Computed values

| Crystal | Space group | Functional | Aggregate compressional wave velocity VP [km/s] | Shear sound speed (polycrystalline) [km/s] | θD from the mean sound velocity [K] |
|---|---|---|---|---|---|
| Li₂InAlSeS₃ | P1 | PBEsol | 4.534 | 2.369 | 282.8 |